Within r²SCAN, RuNbO4 (I41md) is found to have a net spin moment of 0.17 μ_B/atom.
Γ-Zn₉Fe₄ was studied in r²SCAN, where its net spin moment equals 0.80 μ_B/atom.
IrAgF₇ (Pnma) was studied in r²SCAN, where its net spin moment equals 0.00 μ_B/atom.
Within r2SCAN+rVV10, Ge2S3F2 (P21/c) is found to have a net spin moment of 0.00 μ_B/atom.
Ba2PtCu (R3m) was studied in rev-vdW-DF2, where its net spin moment equals 0.00 μ_B/atom.
Within r2SCAN+rVV10, Mg₃Li₂Rb₂H₅F₅ (Immm) is found to have a net spin moment of 0.00 μ_B/atom.
Th₄EuAs₅ (C2/m) was studied in r2SCAN+rVV10, where its net spin moment equals 0.00 μ_B/atom.
CrO₅P (Ama2) was studied in r2SCAN+U, where its net spin moment equals 0.00 μ_B/atom.